DFT results

rubidium sodium aluminum hydride Rb2NaAlH6 (space group Fm-3m)
functional: r2SCAN
avg. Bader charge (Rb): 0.78 e
avg. Bader charge (Na): 0.84 e
avg. Bader charge (Al): 2.33 e
avg. Bader charge (H): -0.79 e

LaGaI4 (space group C2/m)
functional: r2SCAN+rVV10
avg. Bader charge (La): 1.86 e
avg. Bader charge (Ga): 0.56 e
avg. Bader charge (I): -0.60 e

intermetallic Pd6AuBi3 (space group C2/m)
functional: r2SCAN
avg. Bader charge (Pd): -0.24 e
avg. Bader charge (Au): -0.33 e
avg. Bader charge (Bi): 0.60 e

cesium strontium uranium bromide CsSrUBr6 (space group P-31c)
functional: r2SCAN+U
avg. Bader charge (Cs): 0.89 e
avg. Bader charge (Sr): 1.60 e
avg. Bader charge (U): 2.03 e
avg. Bader charge (Br): -0.75 e

Mn2GeCl6 (space group C2/m)
functional: r2SCAN+U+rVV10
avg. Bader charge (Mn): 1.45 e
avg. Bader charge (Ge): 1.21 e
avg. Bader charge (Cl): -0.69 e

garnet-type Na1.5Li1.5FeF6
functional: r2SCAN+U
avg. Bader charge (Na): 0.91 e
avg. Bader charge (Li): 0.91 e
avg. Bader charge (Fe): 2.14 e
avg. Bader charge (F): -0.81 e

SrAu2Ga5 (space group Immm)
functional: r2SCAN
avg. Bader charge (Sr): 1.43 e
avg. Bader charge (Au): -1.14 e
avg. Bader charge (Ga): 0.17 e

scandium chromium silver carbide Sc2CrAgC (space group P4/mmm)
functional: r2SCAN
avg. Bader charge (Sc): 1.62 e
avg. Bader charge (Cr): 0.51 e
avg. Bader charge (Ag): -1.63 e
avg. Bader charge (C): -2.11 e

Sc6SbS5 (space group C2/m)
functional: r2SCAN
avg. Bader charge (Sc): 1.62 e
avg. Bader charge (Sb): -1.60 e
avg. Bader charge (S): -1.62 e

lanthanum rhodium arsenide LaRhAs (space group I4_1md)
functional: r2SCAN
avg. Bader charge (La): 1.61 e
avg. Bader charge (Rh): -0.80 e
avg. Bader charge (As): -0.82 e

intermetallic Mg2PdIn (space group P6_3/mmc)
functional: r2SCAN
avg. Bader charge (Mg): 1.47 e
avg. Bader charge (Pd): -2.56 e
avg. Bader charge (In): -0.38 e

Y3MgCu2 (space group P4/mmm)
functional: r2SCAN
avg. Bader charge (Y): 1.35 e
avg. Bader charge (Mg): -0.60 e
avg. Bader charge (Cu): -1.73 e

intermetallic YZrGa6 (space group P4/mmm)
functional: r2SCAN
avg. Bader charge (Y): 1.47 e
avg. Bader charge (Zr): 1.29 e
avg. Bader charge (Ga): -0.46 e

Tl2HgCdF6 (space group C2/m)
functional: r2SCAN
avg. Bader charge (Tl): 0.89 e
avg. Bader charge (Hg): 1.31 e
avg. Bader charge (Cd): 1.49 e
avg. Bader charge (F): -0.77 e

LaFeC2 (space group Cc)
functional: r2SCAN
avg. Bader charge (La): 1.63 e
avg. Bader charge (Fe): 0.39 e
avg. Bader charge (C): -1.01 e

intermetallic BaCu3Ga2 (space group C2/m)
functional: r2SCAN
avg. Bader charge (Ba): 1.22 e
avg. Bader charge (Cu): -0.31 e
avg. Bader charge (Ga): -0.15 e

intermetallic MgZr2Zn2 (space group P4/mbm)
functional: r2SCAN
avg. Bader charge (Mg): 1.35 e
avg. Bader charge (Zr): 1.03 e
avg. Bader charge (Zn): -1.71 e

Y2Ir4ZnGe3 (space group P-4m2)
functional: r2SCAN
avg. Bader charge (Y): 1.85 e
avg. Bader charge (Ir): -1.22 e
avg. Bader charge (Zn): 0.35 e
avg. Bader charge (Ge): 0.27 e

magnesium nickel phosphide MgNi7P2 (space group I4/mmm)
functional: r2SCAN
avg. Bader charge (Mg): 1.59 e
avg. Bader charge (Ni): -0.13 e
avg. Bader charge (P): -0.35 e

intermetallic Hf3MnRh2 (space group P4/mmm)
functional: r2SCAN
avg. Bader charge (Hf): 1.45 e
avg. Bader charge (Mn): -1.14 e
avg. Bader charge (Rh): -1.61 e

ordered TiFeRhIn0.5Ga0.5 (space group P-4m2)
functional: r2SCAN
avg. Bader charge (Ti): 1.37 e
avg. Bader charge (Fe): -0.17 e
avg. Bader charge (Rh): -1.29 e
avg. Bader charge (In): 0.06 e
avg. Bader charge (Ga): 0.11 e

intermetallic Ca8PdPt2 (space group Cm)
functional: r2SCAN
avg. Bader charge (Ca): 1.12 e
avg. Bader charge (Pd): -2.61 e
avg. Bader charge (Pt): -3.17 e

intermetallic VPd15In4 (space group P4/mmm)
functional: r2SCAN
avg. Bader charge (V): 1.31 e
avg. Bader charge (Pd): -0.31 e
avg. Bader charge (In): 0.84 e

W (space group Pm-3n)
functional: r2SCAN
avg. Bader charge (W): 0.00 e